| crystal | space group | method | conventional cell volume (Z = 4) [Å³] |
|---|---|---|---|
| intermetallic ScMnFeAl | F-43m, No. 216 | DFT-r2SCAN | 236.3 |